DFT results

1. Cs3Pt2Ge2I in Cmcm: r2SCAN+rVV10 magnetic moment 0.0 μB/atom